First-principles data

InGaSe3 (R3m)
functional: PBE+D3(BJ)
cell volume (hexagonal axes, Z = 3): 381.2 Å³
volume per atom: 25.41 Å³

SnZn₃Se₃Te (#156)
functional: DFT-LDA
cell volume: 201.0 Å³
number of formula units Z: 1

beta-arsenic telluride
functional: r²SCAN+rVV10
cell volume (hexagonal axes, 15 atoms): 425.1 Å³
volume per atom: 28.34 Å³

C₆H₈Li₂O₄ (#2)
functional: r²SCAN+rVV10
cell volume: 693.6 Å³
number of atoms in the cell: 80